Calculated properties

According to DFT-HSE06, Cs5KH4F2 in No. 12 has a K–neighbour distance averaged over the 6 closest atoms of 2.934 Å and a Cs–neighbour distance averaged over the 6 closest atoms of 3.118 Å.
According to DFT-r2SCAN, K4AuICl2 in No. 10 has a K–neighbour distance averaged over the 6 closest atoms of 3.300 Å.